Computed values

Task: estimate the r2SCANh result for KCd2InSe4 (space group I-42m).
Answer: unit-cell volume 491.9 Å³ and number of atoms in the cell 16